First-principles data

NbO5W (space group P4/n) by r2SCAN+U → net magnetic moment μ 0.00 μB/atom